Am2Sn2O7 in Fd-3m; r2SCAN; computed least direct gap 0.43 eV; computed band gap with spin-orbit coupling 0.27 eV
C9H5ClINO in P21/c; r2SCAN+rVV10; computed least direct gap 3.04 eV; computed band gap with spin-orbit coupling 2.97 eV